Calculated properties

crystal, symmetry, method, result
ZrBeSi, "P6_3/mmc, hexagonal", DFT-PBE, volume of the conventional unit cell (Z = 2) 87.53 Å³
Mn3PdPt4, "Cmmm, orthorhombic", DFT-r2SCAN, volume of the conventional unit cell 236.8 Å³; number of atoms in the cell 16; volume per atom 14.80 Å³
Y2PdNiAl4, "Amm2, orthorhombic", PET-OMat-S (machine-learned potential), volume of the conventional unit cell (16 atoms) 296.9 Å³; volume per atom 18.55 Å³
Y2PtAg, Fm-3m, WC, volume of the conventional unit cell (Z = 4) 345.8 Å³; volume per atom 21.61 Å³
TiCr5, "Cmmm, orthorhombic", DFT-r2SCAN, volume of the conventional unit cell (12 atoms) 163.4 Å³
RbCaPO4, "P2_1/m, monoclinic", DFT-r2SCAN, volume of the conventional unit cell (Z = 2) 223.2 Å³
BaRu2O5F2, "C2, monoclinic", DFT-HSE06, volume of the conventional unit cell (20 atoms) 277.0 Å³; volume per atom 13.85 Å³
NaInSTe, "Cc, monoclinic", DFT-PBEsol, volume of the conventional unit cell (16 atoms) 498.7 Å³
CuGe2Te3, "Imm2, orthorhombic", DFT-r2SCAN, volume of the conventional unit cell 303.4 Å³; number of atoms in the cell 12
LaYIn2S6, "Pmn2_1, orthorhombic", DFT-r2SCAN, volume of the conventional unit cell (20 atoms) 457.3 Å³
Cs3AgGe4, "Pmmn, orthorhombic", MACE-MPA-0 (machine-learned potential), volume of the conventional unit cell (16 atoms) 614.2 Å³
C15 TaCr2, -, MACE-MPA-0 (machine-learned potential), volume of the conventional unit cell 333.6 Å³; number of atoms in the cell 24
ZrNb2C2, "C2/c, monoclinic", DFT-PBEsol, volume of the conventional unit cell (20 atoms) 271.0 Å³
Ba3Ta2O3S4, "P6_3, hexagonal", DFT-PBEsol, volume of the conventional unit cell 539.1 Å³; number of formula units Z 2; volume per atom 22.46 Å³
RbNa2SbO4, "I-42m, tetragonal", DFT-HSE06, volume of the conventional unit cell 276.8 Å³; number of atoms in the cell 16; volume per atom 17.30 Å³
Ba2OI2, Cmmm, RPBE, volume of the conventional unit cell 379.0 Å³; number of formula units Z 2
W2SeTe3, P3m1, rev-vdW-DF2, volume of the conventional unit cell (6 atoms) 144.9 Å³
RbLaZnTe3, "Cmcm, orthorhombic", DFT-r2SCAN, volume of the conventional unit cell (Z = 4) 904.3 Å³; volume per atom 37.68 Å³
Au3Al, "Immm, orthorhombic", r2SCAN+rVV10, volume of the conventional unit cell 133.5 Å³; number of atoms in the cell 8
RhPdZnGa, "P4mm, tetragonal", SevenNet-l3i5 (machine-learned potential), volume of the conventional unit cell 57.92 Å³; number of formula units Z 1
KAlSe2, "C2/c, monoclinic", r2SCAN+rVV10, volume of the conventional unit cell (Z = 4) 464.6 Å³
Ta3Pb, "Pm-3n, cubic", r2SCAN+rVV10, volume of the conventional unit cell (8 atoms) 152.0 Å³; volume per atom 19.00 Å³
YPt2Sn2, P21/m, DFT-r2SCAN, volume of the conventional unit cell 218.7 Å³; number of atoms in the cell 10
MgTiPtZn, F-43m, WC, volume of the conventional unit cell 245.9 Å³; number of formula units Z 4; volume per atom 15.37 Å³